Cs3KCa2F9 in P-3m1 / DFT-HSE06 / computed VBM–CBM gap 0.00 eV
tetragonal LuZrSb in I4/mmm, (1 1 0) surface, Zr-terminated, with LuSb beneath and, on the other side, LuSb-terminated, with Zr beneath / DFT-r2SCAN / mean E_surf 1.25 J/m2 / mean surface stress (fxx + fyy)/2 (tension positive) 1.2 N/m